| crystal | symmetry | case | method | third- to second-order force ratio F3/F2 in percent at classical thermal displacements | percentage contribution of four-phonon processes to the scattering of heat-carrying phonons | percentage contribution of tunneling to thermal conductivity |
|---|---|---|---|---|---|---|
| H2 Ra2 Te1 | I4/mmm | T = 300 K | r²SCAN+rVV10 | 21 | 12 | 3 |
| Ba2 Mg1 O3 | C2/c | T = 300 K | DFT (r2SCAN) | 18 | 9 | 22 |
| BaGe4O9 (barium tetragermanate) | P321 | T = 300 K | DFT (r2SCAN) | 14 | 9 | 15 |
| BeIn2S4 | I-42m | at 300 K | DFT (r2SCAN) | 18 | 8 | 1 |
| ordered PtSe0.25S0.75 | P-4m2 | T = 300 K | DFT (r2SCAN) | 14 | 7 | 0.00 |
| Ca2 Mn1 O6 Ta1 | P21/m | T = 300 K | r²SCAN+U | 15 | 6 | 12 |
| ordered Mg0.5Cd0.5Te0.75Se0.25 | C2 | T = 300 K | r²SCAN+rVV10 | 23 | 19 | 1 |
| Ga1 Re1 Si1 | P4/nmm | T = 300 K | DFT (r2SCAN) | 11 | 6 | 1 |